Computed values

Mn1 O6 Y2 Zn1 (P2$_1$/c) / r2SCAN+U / Curie temperature: 7.8 K / mean field temperature: 11 K / Curie Weiss temperature: 11 K / magnon bandwidth: 3.1 meV / spin wave stiffness: 6.5 meV Å² / exchange stiffness: 0.07 pJ/m
Fe1 Mn3 N4 (I$\bar{4}$2m) / r2SCAN / Curie temperature: 1100 K / mean field temperature: 1600 K / Curie Weiss temperature: -1420 K / magnon bandwidth: 426 meV
Ag1 Ca2 O6 Os1 (R3) / r2SCAN / Curie temperature: 225 K / mean field temperature: 298 K / Curie Weiss temperature: 298 K / magnon bandwidth: 220 meV